PET-OMat-S (machine-learned potential) gives CoCuO4 (space group I41md, no. 109) (on the lattice of IrCuO4) a single-crystal elastic constant C44 of 33.56 GPa, a Poisson's ratio ν_H in the Hill approximation of 0.329, a polycrystalline longitudinal elastic wave velocity v_l of 5.144 km s⁻¹, a polycrystalline shear wave velocity of 2.599 km s⁻¹ and a θ_D^el of 395.2 K. DFT (r2SCAN) predicts that MgHf2Rh4Zn (space group R-3m, no. 166) has a volume-normalized absorption cross section of a small nanosphere in water (400–700 nm) of 18 μm²/μm³ and a volume-normalized absorption cross section of a small nanosphere in water (700–1350 nm) of 4.6 μm²/μm³.